First-principles data

SbInS3 (R3c) by HSE06 -> unit cell volume (hexagonal axes, 30 atoms) 767.0 Å³, volume per atom 25.57 Å³
LaBiAl₂O₆ (No. 132) by PBE -> unit cell volume (20 atoms) 221.6 Å³